Computed values

At the r2SCAN+rVV10 level, Cs2AgAuCl6 [P21] shows a unit-cell volume (20 atoms) of 604.6 Å³. At the DFT (r2SCAN) level, In3As2Sb [Cm] shows a volume of the unit cell of 736.1 Å³ and a number of formula units Z of 4. According to PET-OMat-S (machine-learned potential), Y3ZnHgIn [I4/mmm] has a volume of the unit cell of 606.1 Å³ and a number of formula units Z of 4. According to DFT (r2SCAN), Mg15MnSe16 [Im-3m] has a cell volume (64 atoms) of 1311 Å³. According to DFT (PBE), γ-silicon nitride has a unit cell volume (56 atoms) of 472.6 Å³. According to DFT (r2SCAN), HfV6Rh [P1] has a volume of the unit cell (80 atoms) of 1148 Å³. At the r2SCAN+rVV10 level, Rb3Na2Cl3F2 [I4/mmm] shows a unit cell volume of 512.4 Å³, a number of formula units Z of 2 and a volume per atom of 25.62 Å³. According to PBE+U, Au2Hf2MnF14 [C2/m] has a conventional cell volume (Z = 2) of 597.7 Å³.